DFT results

According to DFT-r2SCAN, Y3Ni2Zn [P4/mmm, no. 123] has an absolute value of eQV_zz/h at the zinc nucleus of 2.21 MHz and a highest zero-field quadrupole resonance frequency of the Zn nuclei of 0.664 MHz. According to DFT-r2SCAN, the vacancy–nitrogen complex (VAl–NO) in theta-Al2O3 [C2/m, no. 12] (remark: N_O–v_Al(-3) may not be converged; N_O–v_Al can rearrange into a lower defect) has a trap level E_t − E_v (−3/−2) of 2.64 eV. At the DFT-r2SCAN level, LaRh2B2C [I4/mmm, no. 139] (remark: without LO-TO splitting) shows a maximum zone-center phonon frequency (no LO-TO splitting) of 1206 cm-1. At the DFT-r2SCAN level, Hf4Ti2In3N3 [C2/c, no. 15] shows an electric field gradient V_zz at Ti of 1.39 ×10²¹ V/m², an EFG asymmetry parameter η at the Ti site of 0.21, an absolute value of eQV_zz/h at the titanium nucleus of 8.27 MHz and a highest zero-field quadrupole resonance frequency of the Ti nuclei of 1.76 MHz. At the DFT-HSE06 level, ZnY2GeN4 [I-42m, no. 121] shows a computed E_gap of 1.91 eV. According to DFT-r2SCAN, CaTi3O7 [Pnma] has a F_vib(50 K) of 73 meV/atom, a F_vib(100 K) of 72 meV/atom, a F_vib(200 K) of 64 meV/atom, a F_vib(298 K) of 49 meV/atom, a F_vib(600 K) of -32 meV/atom and a F_vib(1000 K) of -194 meV/atom. At the r2SCAN+rVV10 level, NaLa6OsI12 [R-3, no. 148] shows a shear modulus G of 10.1 GPa, a modulus of elasticity of 25.4 GPa, a Poisson's ratio of 0.26, a density of 5.16 g/cc, an inverse volume compressibility of 17.2 GPa and an A_U of 0.94. According to r2SCAN with spin–orbit coupling, PrPt3B [P4mm] (remark: The undoped crystal's own electrons and holes change the coefficient by 10 μV/K or more up to 10²¹ per cm³ at 300 K, up to 10²¹ at 600 K and up to 10²¹ at 900 K, and the second set's often at heavier doping and lower temperature too. Those values, of which some even have their sign reversed, hang on the overlap, and on giving electrons and holes the same relaxation time. r2SCAN can close a real gap. In the DFT code and without spin-orbit coupling, HSE06 gives these bands no gap) has an intrinsic S_aa(300 K) of 0 uV/K, an intrinsic S_aa(600 K) of 0 uV/K, an intrinsic S_aa(900 K) of 1 uV/K, an intrinsic c-axis thermopower at 300 K of -6 uV/K, an intrinsic c-axis thermopower at 600 K of -10 uV/K and an intrinsic c-axis thermopower at 900 K of -13 uV/K. At the DFT-r2SCAN level, Pd4Cu5Al [P-1, no. 2] shows a small-sphere absorption in water over the 400–700 nm range of 20 μm²/μm³ and a small-sphere absorption in water over the 700–1350 nm range of 4.8 μm²/μm³. According to PBE0, the aluminum–aluminum complex (AlLa–AlLa) in A-type La2O3 (remark: some electrons of Al_La–Al_La(-2) may be the host's own) has a trap level E_t − E_v (−2/0) of 5.36 eV. At the DFT-r2SCAN level, K3EuSb2O6 [P-3m1, no. 164] shows a minimum antimony–oxygen bond distance d_min of 1.93 angstrom, a minimum europium–oxygen bond distance d_min of 2.31 angstrom and a minimum potassium–oxygen bond distance d_min of 2.86 angstrom. According to DFT-r2SCAN, Sc2NiSi [P2_1/m, no. 11] has a L* of 77, a CIELAB a* of 0.00, a b* of 3 and a colour coordinate C* (CIELAB) of 3. According to DFT-PBEsol, YTi2Fe3 [P4/mmm, no. 123] has a lowest zone-center optical phonon frequency (negative if imaginary) of 86.14 cm-1. At the DFT-r2SCAN level, a random alloy of Ti5Ge2.25Ga0.75 [P63/mcm] shows a mixing enthalpy of -6.9 meV/atom, an interaction parameter Ω of -0.098 eV per shared site, a net spin magnetic moment per atom of 0.01 μ_B/atom, a density of 5.86 g/cc and a relative excess volume V^E/V_Vegard of -0.1 %. At the DD-RSH-CAM level, a silicon substitutional on gallium (SiGa) in ordered Ga0.75Al0.25N [P-43m, no. 215] shows a trap level E_t − E_v (0/+1) of 4.10 eV and a trap depth E_c − E_t (0/+1) of 0.04 eV. According to r2SCAN+rVV10 with HSE06 band edges, the 1L SnSe/Cd(10-10) interface (remark: this method failed a lab check: a barrier's change between two contacts, against spectra) has a Schottky barrier height for electrons of 0.652 eV and a Schottky barrier height for holes of 0.894 eV. At the DFT-PBEsol level, KCdYF6 [P312, no. 149] shows an elastic stiffness c33 of 19.96 GPa, an elastic stiffness c44 of 11.54 GPa, a Poisson's ratio (Voigt–Reuss–Hill average) of 0.309, a polycrystalline longitudinal elastic wave velocity v_l of 3.391 km s⁻¹, an aggregate shear-wave velocity V_S of 1.782 km s⁻¹ and a Debye temperature from elastic constants of 224.5 K. At the r2SCAN+U shifted to the HSE06 gap level, BiMnO(PO4) [P-1] shows a refractive index extrapolated to infinite wavelength of 1.93, an electronic dielectric constant of 3.73, a n at 589 nm of 1.97, a Δn(λ → ∞) of 0.064, a birefringence Δn at 589 nm of 0.071 and an Abbe number V_d of 31. According to DFT-r2SCAN, Cd3BeTe4 [I-42m, no. 121] has a density of 5.61 g/cc, an energy relative to competing phases of 18 meV/atom and a cohesive energy (E_coh) of 2.54 eV/atom. According to DFT-r2SCAN, Li2RhSi2 [R-3m] has an ε_2^inter(0.5 eV) of 11, an ε_2^inter(0.75 eV) of 6.7, an ε_2^inter(1 eV) of 6.1, an ε_2^inter(1.25 eV) of 4.9, an ε_2^inter(1.5 eV) of 6.0 and an ε_2^inter(2 eV) of 13. At the r2SCAN with spin–orbit coupling level, hole carriers in melilite-type Ho2Be2SiO7 (remark: The holes are so heavy that they may hop rather than move in bands, which the calculation assumes) shows a maximum S²σ/τ at 300 K of 12 ×10¹⁰ W/(m K² s), a maximum S²σ/τ at 600 K of 14 ×10¹⁰ W/(m K² s) and a maximum S²σ/τ at 900 K of 14 ×10¹⁰ W/(m K² s). At the r2SCAN+rVV10 level, a film of TiSi2(111) (Fddd) on monoclinic Al2O3(100) (remark: this method failed a lab check: work of separation) shows a work of separation of 0.36 J m-2. At the r2SCAN+rVV10 level, the Cd3BeSe4(210) surface [P-43m, no. 215] (Se termination above 2 Cd, from the bulk band edges) shows a surface electron affinity (EA) of 4.55 eV. According to DFT-r2SCAN, a neutral Zn vacancy in MgZnSnO4 [P4122] has a total magnetic moment change ΔM upon vacancy formation of 2 μB.